First-principles data

Within r2SCANh, MoSb$_{2}$O$_{8}$ (P2$_{1}$, monoclinic) is found to have a magnetic moment of 0.00 μB per formula unit. CuCsF$_{4}$ (I4/mcm, tetragonal) was studied in r2SCAN+rVV10, where its magnetic moment equals 0.00 μB per formula unit. Within r2SCAN meta-GGA, GaRh$_{4}$Si$_{3}$ (Pm, monoclinic) is found to have a magnetic moment of 0.00 μB per formula unit. Within r2SCAN meta-GGA, Pt$_{2}$Pd$_{2}$Fe$_{3}$Mn (P4mm, tetragonal) (remark: another spin order may be lower) is found to have a magnetic moment of 15.47 μB per formula unit. Within DFT (PBE), T′-praseodymium cuprate (I4/mmm) (remark: other calculations of this phase find no net moment) is found to have a magnetic moment of 3.51 μB per formula unit. Within HSE06 hybrid DFT, ScCuBa$_{2}$O$_{4}$ (P4/mmm, tetragonal) is found to have a magnetic moment of 0.00 μB per formula unit. Within r2SCAN+U, CoBaO$_{2}$ (P3$_{1}$21, trigonal) is found to have a magnetic moment of 0.00 μB per formula unit. Within DFT-LDA, FeIrScB$_{2}$ (I$\bar{4}$m2, tetragonal) (remark: another spin order may be lower) is found to have a magnetic moment of 1.69 μB per formula unit.